r²SCAN+U gives BaCu₂O₄ (space group Cmmm) a total spin moment per formula unit of 0.00 μB.
HSE06+D3 gives ZnGa₂SiAs₄ (space group I4̄2m) a net magnetic moment of 0.00 μB per formula unit.
r²SCAN+U gives ZnFe₅O₉ (space group P1̄) a net magnetisation per formula unit of 4.00 Bohr magnetons.
r²SCAN+U predicts that VMoO₅F (space group Pc) has a total magnetic moment of 0.00 μB per formula unit.
DFT (r2SCAN) gives LaAu₂Ge₂ (space group I4/mmm) a magnetic moment per formula unit of 0.00 μB.
hybrid DFT (HSE06) gives Ba₂TiRuO₆ (space group Fm3̄m) a net magnetic moment of 2.0 μB/formula unit.
DFT (r2SCAN) predicts that NbFe₂Ru (space group F4̄3m) has a magnetic moment per formula unit of 5.05 μB.
r²SCAN+rVV10 predicts that CsCeTe₂ (space group P6₃/mmc) has a net moment of 0.00 μB/formula unit.
r²SCANh gives EuIn₂As₂ (space group P6₃/mmc) (remark: in its own antiferromagnetic order) a total magnetic moment of 0.00 μB/formula unit.
DFT (r2SCAN) predicts that HfTiGa₄ (space group I4̄m2) has a magnetic moment of 0.00 μB per formula unit.
DFT (r2SCAN) gives Ba8Au9Bi9 (space group P63mc) a total magnetic moment per formula unit of 0.00 μB.
DFT (r2SCAN) predicts that AgGa₂ZrO₆ (space group P2₁/c) has a magnetic moment per formula unit of 0.00 μB.
DFT (PBEsol) predicts that Ba₆NiIn₂ (space group P6̄2m) has a net magnetic moment of 0.00 μB per formula unit.
DFT (r2SCAN) predicts that Hf₇WO₁₆ (space group P1) has a net magnetic moment of 0.00 μB per formula unit.
DFT (PBEsol) predicts that Sr2Cu2Tl (space group R-3m) has a magnetic moment of 0.00 μB/formula unit.
optB86b-vdW gives FeBrCl (space group P4/nmm) (remark: another spin order may be lower) a total magnetic moment per formula unit of 4.00 μB.
DFT (r2SCAN) predicts that Ti₅Ir (space group Cmmm) has a net magnetic moment of 0.00 μB per formula unit.
DFT (r2SCAN) predicts that KCaCrO4F (space group C2/c) has a net magnetic moment of 0.00 μB per formula unit.
DFT (r2SCAN) predicts that Ca₃SnS₄ (space group Pm3̄m) has a total spin moment per formula unit of 0.00 μB.
DFT (r2SCAN) predicts that CrNb₈VO₇ (space group P4/mmm) (remark: the magnetic order is undecided) has a magnetic moment per formula unit of 1.41 μB.
DFT (LDA) gives B2 FeRh (space group Pm-3m) a magnetic moment per formula unit of 4.01 μB.
DFT (r2SCAN) gives ZrCoGe (space group Pnma) a total magnetic moment of 0.00 μB/formula unit.
r²SCAN+U gives Gd₂CrO₄ (space group Cmce) a magnetic moment of 0.00 μB/formula unit.
mBEEF predicts that Pr₂Ti₂O₅S₂ (space group I4/mmm) (remark: other calculations of this phase find no net moment) has a total spin moment per formula unit of 4.00 μB.
r²SCAN+rVV10 gives KMnCl₃ (potassium manganese chloride) (space group P4/mbm) (remark: not the ground state) a total spin moment of 5.0 μB/formula unit.
DFT (r2SCAN) gives Pr₂ScNbO₇ (space group Imma) (remark: 4f moments left out) a magnetic moment per formula unit of 0.00 μB.
DFT (r2SCAN) predicts that CaAg₂Al (space group Pnma) has a magnetic moment of 0.00 μB per formula unit.
hybrid DFT (HSE06) predicts that Sc₂SnTe₄ (space group C2/m) has a net moment per formula unit of 0.00 μB.
DFT (r2SCAN) predicts that BaCa(O₂)₂ (space group Pca2₁) has a net magnetic moment of 0.00 μB per formula unit.
DFT (r2SCAN) gives α-lanthanum dicarbide a total magnetic moment per formula unit of 0.00 μB.
DFT (r2SCAN) gives W₂Ir₃B₅ (space group Imm2) a total spin moment per formula unit of 0.00 μB.
r²SCAN+D4 predicts that AlN₂Cl₃ (space group P6₃mc) has a net magnetic moment of 0.00 μB/formula unit.